Computed values

Calculations on Sr2Ca2AsBiO (space group I4mm) (biaxially strained by -3% in the (110) plane) with r2SCAN meta-GGA (remark: doubtful) yield an extinction coefficient at 589 nm of 0.230.
Calculations on chalcopyrite AGSe (space group I-42d) (shear strain of +3.38% between the [001] and [110] directions) with r2SCAN meta-GGA (remark: doubtful: two programs disagree under PBEsol) yield an extinction coefficient at 589 nm of 0.355.